Computed values

Compound & Space group & System & Method & Mean distance to the nearest neighbour [Å] & Mean distance from the Ca site to its 16 nearest neighbours [Å] \\
\hline
CaPd2As2 & I4/mmm & at the lattice parameters of SrPd2As2 & DFT-r2SCAN & 2.706 & 3.372 \\